{"formula": "Li5CuO4", "sg": "C2/m", "case": "(100) surface, 8.9 Å film", "xc": "TPSS", "valence band maximum below the vacuum level [eV]": 5.4}
{"formula": "TlF", "sg": "Pbcm", "case": "(201) surface, ending in Tl over F, from the bulk band edges", "xc": "HSE06", "valence band maximum below the vacuum level [eV]": 6.2}
{"formula": "orthorhombic ZnMnSiO4(110) surface", "sg": "Cmcm", "case": "terminated by a half-occupied layer of Mn, with 3 O beneath, from the bulk band edges", "xc": "r2SCAN+U", "valence band maximum below the vacuum level [eV]": 4.5}
{"formula": "Cu2HgSiS4", "sg": "Pmn21", "case": "(120) surface, ending in Si over CuS, from the bulk band edges", "xc": "HSE06", "valence band maximum below the vacuum level [eV]": 6.0}
{"formula": "monoclinic Ba3SrCa2Te6(512) surface", "sg": "C2/m", "case": "terminated by BaSrTe2 (out of Ba3SrCa2Te6), with Ba2SrCaTe4 (out of Ba3SrCa2Te6) and Ba3SrCa2Te6 beneath, from the bulk band edges", "xc": "HSE06", "valence band maximum below the vacuum level [eV]": 4.7}
{"formula": "Ag2PdF4", "sg": "I4/mmm", "case": "(101) surface, ending in AgF2 over Pd, from the bulk band edges", "xc": "HSE06", "valence band maximum below the vacuum level [eV]": 7.5}
{"formula": "orthorhombic antiperovskite Ca3AsN(100) surface", "case": "Ca-terminated, with CaAsN beneath, from the bulk band edges", "xc": "r²SCAN", "valence band maximum below the vacuum level [eV]": 1.9}
{"formula": "monoclinic copper(II) iodate (Cu(IO3)2)", "sg": "P21/m", "case": "(100) surface plane, O-terminated, with I and 4 O beneath, from the bulk band edges", "xc": "HSE06", "valence band maximum below the vacuum level [eV]": 8.3}
{"formula": "Cs3IrF6", "sg": "C2/m", "case": "(010) surface, 12.8 Å film", "xc": "optB88-vdW", "valence band maximum below the vacuum level [eV]": 3.5}
{"formula": "SrCa(O2)2", "sg": "C2/m", "case": "(001) surface, ending in O over Sr, from the bulk band edges", "xc": "HSE06", "valence band maximum below the vacuum level [eV]": 5.1}
{"formula": "monoclinic Ag2HfTe3(40-1) surface", "sg": "C2/m", "case": "Te-terminated, with a half-occupied layer of Ag and Te beneath, from the bulk band edges", "xc": "HSE06", "valence band maximum below the vacuum level [eV]": 5.2}
{"formula": "Ca2CrTaO6", "sg": "P21/c", "case": "(10-1) surface, ending in 2 O over O, from the bulk band edges", "xc": "HSE06", "valence band maximum below the vacuum level [eV]": 6.4}
{"formula": "hafnium diselenide (HfSe2)", "case": "freestanding sheet", "xc": "LDA", "valence band maximum below the vacuum level [eV]": 5.8}
{"formula": "orthorhombic titanium trisulfide (TiS3)", "sg": "Cmcm", "case": "freestanding sheet, 3 ML", "xc": "rVV10", "valence band maximum below the vacuum level [eV]": 5.5}
{"formula": "In5AlAs6", "sg": "P31m", "case": "(10-10) surface, 19.1 Å film", "xc": "PBEsol", "valence band maximum below the vacuum level [eV]": 4.9}
{"formula": "tetragonal Ag2CdSnSe4(103) surface", "sg": "I-42m", "case": "Ag-terminated, with Se beneath, from the bulk band edges", "xc": "HSE06", "valence band maximum below the vacuum level [eV]": 5.8}